CaNiSi2O6 (C2/c) | Boltzmann equation in r²SCAN+U | proportion of κ_lat carried by intermode tunnelling at room temperature calculated with r2SCAN+U: 7 % | r2SCAN+U average phonon linewidth-to-frequency ratio at room temperature: 1.3 %